First-principles data

Task: estimate the r²SCAN+rVV10 result for As1 Ge1 Sb1 Se5 (C2/m).
Answer: unit cell volume 864.3 Å³ and number of formula units Z 4